Simulation summary

| formula | symmetry | method | total spin mag. moment incl. SO coupling [μB per formula unit] |
|---|---|---|---|
| Sr6PtN | C2/m | r2SCAN+rVV10 | 0.05 |